Calculated properties

Formula; Space group; Case; Method; Longest Mg–neighbour distance in the first coordination sphere [angstrom]; Lattice strain perpendicular to the (001) planes [%]
orthorhombic CdMg2CaO4; Cmmm, orthorhombic; +1.5% (001) biaxial strain; r²SCAN; 2.303; -0.921